At the r2SCAN level, the (111) surface of CsCl-type MgLa (terminated by half a plane of Mg, with La beneath) shows a surface energy σ of 1.0 J/m².
According to PET-OMat-S (machine-learned potential), the (110) surface of RhMgSb (F-43m) (10.9 Å film) has a surface energy σ of 0.9 J/m².
At the PET-OMAD-S (machine-learned potential) level, the (100) surface of MoNiSi (Pnma) (8.9 Å film) shows a surface energy σ of 3.3 J/m².
At the r²SCAN+U level, the (100) surface of IrRh$_2$Fe$_2$LiO$_8$ (P4$_3$2$_1$2) shows a surface energy σ of 1.5 J/m².
According to r2SCAN, the (013) surface of NiCoSi (Pnma) has a surface energy σ of 2.0 J/m².
At the r²SCAN+rVV10 level, the (100) surface of C$_{10}$H$_{18}$Cu$_2$N$_4$O$_{10}$ (P-1) (terminated by H (out of CuH$_2$C), with H (out of HO$_2$), N (out of NH), H (out of NH), 2 O (out of HO$_2$), CuHC (out of CuH$_2$C) and H beneath) shows a surface energy σ of 0.3 J/m².
At the r2SCAN level, the (013) surface of AlMnEr (Imma) shows a surface energy σ of 1.4 J/m².
At the r2SCAN level, the (210) surface of TiGd$_2$O$_5$ (Pnma) shows a surface energy σ of 0.9 J/m².
At the r²SCAN+rVV10 level, the (110) surface of AgCu2PTe4 (I-42m) shows a surface energy σ of 0.5 J/m².
At the r2SCAN level, the (110) surface of pseudowollastonite-type barium germanate shows a surface energy σ of 0.6 J/m².
According to r2SCAN, the (114) surface of PbBe$_2$SiP$_4$ (I-4) has a surface energy σ of 0.9 J/m².
According to r²SCAN+rVV10, the (110) surface of Bi$_4$Y$_5$Se (I4/m) (YBi-terminated, with Bi beneath) has a surface energy σ of 1.0 J/m².
At the r2SCAN level, the (10-10) surface of lithium strontium orthosilicate (P3$_1$21) shows a surface energy σ of 1.0 J/m².
According to r2SCAN, the (001) surface of Pr3CuSi2 (Pnma) has a surface energy σ of 1.0 J/m².
At the r2SCAN level, the (10-11) surface of Ba2Cu2IrO6 (R-3m) (ending in Cu over BaO3) shows a surface energy σ of 0.8 J/m².
According to LDA, the (100) surface of Zn$_3$Ni$_4$Ge (I4/mmm) (9.6 Å film) (remark: doubtful: it includes the strain energy of another functional's geometry) has a surface energy σ of 2.2 J/m².
According to r2SCAN, the (0001) surface of LaMgPd2Ge2 (P-3m1) (ending in half a plane of La over Ge) has a surface energy σ of 1.4 J/m².
At the r2SCAN level, the (100) surface of L21 GaMnIr$_2$ (terminated by half a plane of MnGa, with 2 Ir beneath) shows a surface energy σ of 2.4 J/m².
According to r2SCAN, the (010) surface of CuLaO$_3$ (Pbcm) (6.3 Å film) has a surface energy σ of 1.0 J/m².
At the r²SCAN+D4 level, the (10-3) surface of TiSe3 (P21/m) shows a surface energy σ of 0.2 J/m².
At the r²SCAN+rVV10 level, the (210) surface of Al$_2$BiSe$_4$ (P4/nnc) shows a surface energy σ of 0.4 J/m².
According to r²SCAN+U, the (100) surface of CaNdAlO4 (I4mm) has a surface energy σ of 1.5 J/m².
At the r2SCAN level, the (001) surface of Zn3(AsO4)2 (P21/c) (ending in half a plane of Zn over O) shows a surface energy σ of 0.6 J/m².
According to PET-OMAD-S (machine-learned potential), the (010) surface of ScZrZn2 (Cmcm) (4.7 Å film) has a surface energy σ of 1.5 J/m².
At the r2SCAN level, the (110) surface of Ta$_4$Cu$_2$O$_{11}$ (C2/c) shows a surface energy σ of 1.2 J/m².
According to r²SCAN+rVV10, the (211) surface of CuAg$_2$SbTe$_4$ (I-42m) has a surface energy σ of 0.3 J/m².
According to HSE03, the (110) surface of MgCd4O5 (I4/mmm) (9.3 Å film) (remark: doubtful: it includes the strain energy of another functional's geometry) has a surface energy σ of 0.5 J/m².
According to HSE06, the (10-11) surface of Cu$_3$Si$_2$ (R-3m) (9.3 Å film) (remark: doubtful: it includes the strain energy of another functional's geometry) has a surface energy σ of 1.1 J/m².
At the r2SCAN level, the (001) surface of Sn$_2$AuSr (Cmcm) (9.3 Å film) shows a surface energy σ of 0.6 J/m².
At the r2SCAN level, the (100) surface of cubic Laves phase Zn$_2$Mg shows a surface energy σ of 1.0 J/m².
At the r²SCAN+rVV10 level, the (101) surface of Bi$_2$Sr$_3$BaO (I4mm) shows a surface energy σ of 0.8 J/m².
At the r2SCAN level, the (110) surface of Ba4P2O (Cmce) (16.2 Å film) shows a surface energy σ of 0.6 J/m².